Simulation summary

Formula	Space group	Theory	Result
La$_{2}$Zn$_{5}$Ga$_{3}$	Ibam, orthorhombic	DFT-r2SCAN	unit cell volume 777.2 Å³; number of atoms in the cell 40; volume per atom 19.43 Å³
IrCu	R$\bar{3}$m, rhombohedral	MS2	cell volume (hexagonal axes) 76.90 Å³; number of atoms in the cell 6
Pb$_{4}$SiGe$_{3}$	P3m1, trigonal	AM05	unit cell volume 254.9 Å³; number of formula units Z 1; volume per atom 31.86 Å³
Re$_{2}$S$_{3}$Se	P3m1, trigonal	optB88-vdW	cell volume 112.4 Å³; number of formula units Z 1; volume per atom 18.73 Å³
KGaSbH	R3m, rhombohedral	DFT-r2SCAN	unit cell volume (hexagonal axes, 12 atoms) 307.7 Å³
In2Ga3P5	Cm	vdW-DF2	unit cell volume 492.9 Å³; number of formula units Z 2
Ca$_{6}$N$_{3}$HBr$_{2}$	P$\bar{3}$m1, trigonal	DFT-r2SCAN	cell volume 226.4 Å³; number of formula units Z 1
copper zinc silicon sulfide	Pc, monoclinic	PET-OMat-S (machine-learned potential)	volume of the conventional unit cell 293.9 Å³; number of formula units Z 2
Mo$_{3}$STe$_{5}$	P3m1, trigonal	r2SCAN+rVV10	unit cell volume (9 atoms) 219.2 Å³; volume per atom 24.36 Å³
AlNpO3	R-3c	DFT-r2SCAN	volume of the unit cell (hexagonal axes) 318.0 Å³; number of formula units Z 6
Ca$_{2}$FeCrO$_{5}$	Pnma, orthorhombic	r2SCAN+U	cell volume 438.5 Å³; number of formula units Z 4
MoSn$_{2}$	P6$_{2}$22, hexagonal	PET-MAD-S 1.6 (machine-learned potential)	unit cell volume 174.2 Å³; number of atoms in the cell 9
Sc$_{4}$CON$_{2}$	R$\bar{3}$m, rhombohedral	DFT-r2SCAN	cell volume V (hexagonal axes, 48 atoms) 562.6 Å³; volume per atom 11.72 Å³
Lu2NiO5	Immm	r2SCAN+U	unit cell volume 216.2 Å³; number of formula units Z 2
TaNbO$_{2}$I$_{4}$	Cm, monoclinic	r2SCAN+rVV10	volume of the unit cell 430.7 Å³; number of atoms in the cell 16
CoRu$_{3}$Si$_{4}$	Pm, monoclinic	PET-OMat-S (machine-learned potential)	cell volume V 105.7 Å³; number of atoms in the cell 8
TlUF$_{6}$	Fm$\bar{3}$m, cubic	r2SCAN+U	unit cell volume 920.3 Å³; number of formula units Z 4; volume per atom 28.76 Å³
NaYTe2	R-3m	DFT-PBE	volume of the unit cell (hexagonal axes) 385.6 Å³; number of formula units Z 3
SnGe	Imm2, orthorhombic	SOGGA	volume of the unit cell 450.5 Å³; number of formula units Z 8
Ta$_{3}$WNiSi	Cmm2, orthorhombic	DFT-PBEsol	unit cell volume 363.8 Å³; number of atoms in the cell 24
CaIrO$_{4}$	Fdd2, orthorhombic	DFT-r2SCAN	unit cell volume (48 atoms) 601.0 Å³
zinc blende ZnS	-	DFT (LDA)	unit cell volume 149.6 Å³; number of formula units Z 4
SiN$_{2}$	Pa$\bar{3}$, cubic	PET-OMat-S (machine-learned potential)	volume of the conventional unit cell 89.85 Å³; number of atoms in the cell 12; volume per atom 7.488 Å³
AgCu$_{3}$	R$\bar{3}$m, rhombohedral	DFT-r2SCAN	conventional cell volume (hexagonal axes) 314.0 Å³; number of formula units Z 6; volume per atom 13.08 Å³